First-principles data

Formula, Space group, Functional, Result
Hf₃Sb, P6₃/mmc, PET-OMAD-S (machine-learned potential), volume of the conventional unit cell (Z = 2) 167.2 Å³
TiTe2, P63/mmc, rVV10, volume of the conventional unit cell 168.1 Å³; number of atoms in the cell 6
BaAcAl6, Pmm2, DFT (r2SCAN), volume of the conventional unit cell (Z = 2) 403.8 Å³
YbNiH₃, Pm3̄m, DFT (r2SCAN), volume of the conventional unit cell (5 atoms) 42.40 Å³
Fe2As, P4/nmm, hybrid DFT (HSE06), volume of the conventional unit cell 88.20 Å³; number of formula units Z 2
C, R-3m, rev-vdW-DF2, volume of the conventional unit cell (hexagonal axes) 107.5 Å³; number of atoms in the cell 12; volume per atom 8.960 Å³
Bi₄Ta₂O₁₁, P1̄, DFT (r2SCAN), volume of the conventional unit cell (Z = 2) 495.0 Å³
willemite-II silicon nitride, -, DFT (LDA), volume of the conventional unit cell 264.1 Å³; number of formula units Z 4